Calculated properties

Ag2GeF6 (space group P21/c) by r²SCAN -> Ag 4d orbital occupancy per atom 10, occupied Ag 4d band centre relative to the VBM -0.51 eV, Ge 4s orbital occupancy per atom 0.5, occupied Ge 4s band centre relative to the VBM -8.60 eV, Ge 4p orbital occupancy per atom 0.7, occupied Ge 4p band centre relative to the VBM -5.90 eV
Sr3CuMgP2F3 (space group P-3m1) by r²SCAN -> theoretical bandgap 0.71 eV
PtCu15Au4 (space group P4/mmm) by r²SCAN -> volume 12.9 Å3/atom
La2SbSe (space group P4/mmm) by GGA-PBEsol -> C13 15.37 GPa, C33 170.9 GPa, C44 19.80 GPa, intraband plasma frequency ωp (isotropic average) 3.769 eV, basal-plane Drude plasma energy ħω_p 3.691 eV, intraband plasma frequency ωp (E ∥ c) 3.921 eV
Rb3Li2GaMo4O16 (space group I-42d) by r²SCAN -> square root of the per-axis mean-square displacement (MSD) of Rb at 0 K 0.058 Å, square root of the per-axis mean-square displacement (MSD) of Li at 0 K 0.084 Å, square root of the per-axis mean-square displacement (MSD) of Ga at 0 K 0.045 Å, square root of the per-axis mean-square displacement (MSD) of Mo at 0 K 0.043 Å, square root of the per-axis mean-square displacement (MSD) of O at 0 K 0.072 Å
In (101)/B-type pentoxide-structured Ta2O5 (100) interface by r2SCAN+rVV10 -> vertical distance across the interface 2.45 Å
Bi3AuS5 (space group C2/m) by r2SCAN+rVV10 -> valence-band separation Ev1 − Ev2 0.89 eV
Co3Te8 (space group R-3) by r²SCAN -> Co spin moment magnitude (with SOC) 0.59 μB, net spin moment with SOC 1.00 μB per formula unit